First-principles data

Q: What does PBEsol give for Y5GaN6 (space group P2/m)?
A: The calculated minimum direct band gap is 0.374 eV.

Task: estimate the r2SCAN+rVV10 result for Al(111)/WSi₂(110).
Answer: ideal work of separation 2.80 J/m², adhesion work (no more than twice the surface energy of the metal) 2.06 J/m², Young's contact angle 0 ° and separation between the metal and substrate slabs 2.25 Å

Task: estimate the HSE06 result for La9InGe3S21 (space group R3).
Answer: calculated electronic band gap 2.87 eV

Task: estimate the r2SCAN result for Co₃Pt₂V₃ (space group No. 47).
Answer: average volume per atom 12.8 Å3/atom

Task: estimate the r2SCAN result for Fe₆GaGe (space group No. 123).
Answer: slope of ω(P) for the highest-energy phonon 3.3 cm-1/GPa, −∂ln ν/∂ln V for the topmost phonon mode 1.74, min. Grüneisen γ (modes ≥ 50 cm-1) 1.5 and modulus of volume elasticity 160 GPa

Task: estimate the r2SCAN result for Cu₃Ti (space group No. 59).
Answer: average volume per atom 12.6 Å3/atom

Q: What does dielectric-dependent PBE0 give for amorphous Sc0.8In0.2O1.5 on 4H-SiC (remark: a learned potential made the glass)?
A: The calculated insulator band gap is 4.99 eV.

Task: estimate the r2SCAN result for IrTaTi₂ (space group No. 131) (remark: metallic, and in good metals electrons carry most of the heat).
Answer: κe (Wiedemann–Franz, 300 K) 9.5 W/(m·K), K/μ 2.51, longitudinal sound velocity vL 5.09 km s⁻¹, S-wave velocity VS 2.60 km s⁻¹, average sound velocity 2.91 km s⁻¹, Debye temperature 343 K and minimum lattice thermal conductivity 0.90 W/(m·K)